Calculations on monoclinic Ga4N3Sb [Pm] with PBEsol yield a lowest zone-center optical phonon frequency (negative if imaginary) of 75.88 1/cm. With LAK, we obtain for hexagonal TaSnSe2 (tantalum tin selenide) [P-6m2] a density of states within about 0.4 eV of the Fermi energy of 0.386 states/eV per atom. With r2SCAN, we obtain for hexagonal Hf4InC2Te [P-6m2] a worst-axis resistivity scaling figure of merit ρ0 × λ of 108 ×10⁻¹⁶ Ω m². Calculations on monoclinic La3SnO3 (lanthanum tin oxide) [C2/m] with r2SCAN (remark: has imaginary modes; without LO-TO splitting) yield a top zone-centre optical mode of 460 1/cm. With r²SCAN with HSE06 band edges, we obtain for zirconium substituting for lanthanum (Zr_La) in tetragonal Li5La5Si4N12 [P-4b2] (site 2d at 0 0.5 0.5) (remark: further charges may be stable) a full width at half maximum of the emission band at 300 K for hole capture at charge 0 of 0.66 eV. With r2SCAN, we obtain for cubic intermetallic Tb4PtGa12 [Im-3m] an incompressibility of 90 GPa. With r2SCAN, we obtain for tetragonal intermetallic TaNbPd [I4mm] a Ta-5d N(EF) per eV per Ta atom of 1.01, a Nb-4d N(EF) per eV per Nb atom of 0.98 and a Pd-4d N(EF) per eV per Pd atom of 0.17. With r2SCAN, we obtain for tetragonal intermetallic ScMnCu4Zn2 [P4/mmm] a Sc-3d N(EF) per eV per Sc atom of 1.06, a Mn-3d N(EF) per eV per Mn atom of 0.59, a Cu-3d N(EF) per eV per Cu atom of 0.094 and a Zn-3d N(EF) per eV per Zn atom of 0.010. With HSE06 + SOC, we obtain for the Cd0.8125Mg0.1875Se/GaSb interface on GaSb(110) (remark: this method failed a lab check: barrier for electrons) a ΔEc (GaSb relative to Cd0.8125Mg0.1875Se) of 0.514 eV. With r2SCAN, we obtain for monoclinic Rb2RuO2F4 [C2/m] an E_hull of 0.0 meV/atom, a cohesive energy of the solid of 4.05 eV per atom and a ρ_calc of 4.32 g/cc. Calculations on rhombohedral RbNa2As (rubidium sodium arsenide) [R-3m] with BEEF-vdW yield a lowest zone-center optical phonon frequency (negative if imaginary) of 39.74 1/cm. Calculations on hexagonal intermetallic TaCu3 [P6_3/mmc] with EAM (force field) yield a lowest zone-center optical phonon frequency (negative if imaginary) of 76.27 1/cm.